DFT results

GaBN2 (P-4m2) was studied in BEEF-vdW (remark: doubtful: the cell and its end members may not have kept one structure), where its ΔE_mix vs. F-43m GaN and F-43m BN equals 357.4 meV/atom.